Simulation summary

With linear response in PBEsol, we obtain for the molybdenum technetium silicide Mo3Tc2Si3 [I4/m] an electron-phonon coupling λ of 1.12.
With linear response in r2SCAN, we obtain for the Ba-Pd compound Ba2Pd7 [R-3m] an electron-phonon coupling λ of 0.35.